| Formula | Symmetry | Functional | Result |
|---|---|---|---|
| AlB2-type B2Sc | - | BEEF-vdW | cell volume 30.03 Å³; number of atoms in the cell 3; volume per atom 10.01 Å³ |
| Ca5Fe2Sb6 | Pbam | GGA-PBE | volume of the conventional unit cell 749.6 Å³; number of atoms in the cell 26; volume per atom 28.83 Å³ |